First-principles data

At the r2SCAN meta-GGA level, TiTa2W8 in C2/m shows a width of hyperbolic range of 0.00 eV and a mean interband ε2 from 800 to 2500 nm of 42.

According to r2SCAN meta-GGA, Zr20Si13 in P2/m has a resistivity times mean free path along worst axis of 41.3 ×10⁻¹⁶ Ω m².

According to r2SCAN+U, Fe3O2F4 in C2/m has a magnetisation of 0.11 T.

At the MACE-MPA-0+D3(BJ) (machine-learned potential) level, trigonal HfZrTi₂S₈ in P3m1 (-3% uniaxial strain along [11-20]) shows a lowest optical phonon at the zone centre (negative if imaginary) of 16.32 cm⁻¹.

According to r2SCAN meta-GGA, orthorhombic AgCd₂BS₄ in Pmn2₁ has a density of 4.75 g/cm³, an energy above competing phases of 23 meV/atom and a cohesive energy of 3.43 eV/atom.

At the HSE06 hybrid DFT level, Tl2CrNpO8 in Cmmm shows a calculated band gap of 2.20 eV.

At the r2SCAN meta-GGA level, orthorhombic LaYO₃ shows a hole mass (along c) of 2.6 m_e, a hole mass (along a) of 3.3 m_e and a hole mass (along b) of 3.5 m_e.

At the r2SCAN meta-GGA level, monoclinic Ba₂CuAu₂ in C2/m shows a unscreened plasma energy of free electrons of 2.87 eV, a least unscreened plasma energy over polarisations of 2.51 eV, a lowest plasmon of 7.65 eV, a plasmonic quality −ε1/ε2 at 633 nm of 0.45, a sunlight absorbed by an opaque piece of 46 % and a daylight through a 10 nm film of 43 %.

At the HSE06 hybrid DFT level, rhombohedral ordered Mg₀.₅Cd₀.₅Br₂ in R3̄m shows a calculated least direct gap of 4.51 eV, a calculated band gap with spin-orbit coupling of 4.33 eV and a calculated least direct gap with spin-orbit coupling of 4.33 eV.

At the r2SCAN meta-GGA level, v_B⁰ in orthorhombic YVB₄ in Pbam (site 4h at 0.21 0.81 0.5, B-rich) shows a unrelaxed formation energy of 3.67 eV and a change of net moment of 0.0 μB.

According to rVV10, hexagonal ordered Mo₀.₂₅W₀.₇₅S₂ in P6̄m2 has a volume of 20.1 Å³ per atom.

According to r2SCAN meta-GGA, monoclinic CeGd₃S₆ in P2₁/m has an energy above hull of 0.0 meV/atom, a cohesive energy of 5.76 eV/atom and a density of 5.45 g/cm³.

According to r2SCAN meta-GGA, Sc4RhPdCu2 in R-3m has a permittivity at 633 nm (ε1) of -3.4 and a permittivity at 633 nm (ε2) of 6.4.

At the r2SCAN meta-GGA level, tetragonal TiV₃ in P4/nmm shows a plasma frequency of 3.41 eV, a rms Fermi velocity of 2.35 ×10⁵ m/s, a resistivity times mean free path of 11.4 ×10⁻¹⁶ Ω m², a lowest plasma frequency of 1.96 eV, a highest plasma frequency of 3.94 eV and a resistivity times mean free path along best axis of 8.56 ×10⁻¹⁶ Ω m².

At the r2SCAN meta-GGA level, monoclinic Y₂CuGa in P2₁/m shows a bulk modulus of 68 GPa.

At the r2SCAN meta-GGA level, cubic CaPd₄In in F4̄3m shows an absorption of a small sphere in water (400 to 700 nm) of 19 μm²/μm³ and an absorption of a small sphere in water (700 to 1350 nm) of 4.0 μm²/μm³.